Calculated properties

Within DD-RSH-CAM, the Li self-interstitial in Li7NbO6 (R3) (remark: further charges may be stable; The perfect crystal gains by a distortion that a defect or a carrier set off in another calculation, so it is probably unstable at 0 K, and these numbers are for the undistorted form) is found to have a transition level above valence band (+1/0) of 5.40 eV and a transition level below conduction band (+1/0) of 1.87 eV.